Calculated properties

| Crystal | Space group | Case | Functional | Remark | Result |
|---|---|---|---|---|---|
| Ge4SiS6 | Cc | - | r2SCAN and r2SCAN+rVV10 | - | static dielectric constant 13.3 |
| double perovskite MgLa<sub>2</sub>GeO<sub>6</sub> | - | biaxially strained by -1% in the (0001) plane | HSE06+BSE | doubtful | binding energy of the lowest direct exciton 0.586 eV; energy of the lowest bright exciton 5.683 eV; refractive index at 589 nm with excitons 2.131 |